Computed values

## Ag2FeNi3O8 (space group R-3m)
MACE-MPA-0 (machine-learned potential) results
unit cell volume (hexagonal axes): 482.8 Å³
number of atoms in the cell: 42
volume per atom: 11.49 Å³